Calculated properties

La5Sb2Te(001) surface (space group P4/mmm) / RPBE (remark: on the La side of (001), next to La) / activation barrier E_a for dissociating gaseous N2 on the surface, calculated with the RPBE functional 1.32 eV